First-principles data

Q: What does r2SCAN+D3(BJ) give for AgS₂O₅ (space group C2/c)?
A: The unit cell volume (32 atoms) is 487.6 Å³ and the volume per atom is 15.24 Å³.

Task: estimate the r²SCAN result for NaBiSe₂ (space group R3̄m).
Answer: unit cell volume (hexagonal axes) 321.8 Å³, number of formula units Z 3 and volume per atom 26.82 Å³